trigonal TaNbN (P3m1, #156)
functional: LDA
volume of the conventional unit cell (3 atoms): 39.23 Å³

Li2GeO3 (Cmc21)
functional: HSE06
volume of the conventional unit cell: 255.1 Å³
number of atoms in the cell: 24

monoclinic Pd$_3$PtIn$_4$ (Pm, #6)
functional: HSE12s+SOC
volume of the conventional unit cell: 144.7 Å³
number of atoms in the cell: 8

hexagonal CaYCuAs$_2$ (P6$_3$mc, #186)
functional: r2SCAN
volume of the conventional unit cell (Z = 2): 219.2 Å³